V2Co3Ga3 (Immm, orthorhombic) / r2SCAN meta-GGA / bulk modulus K 162 GPa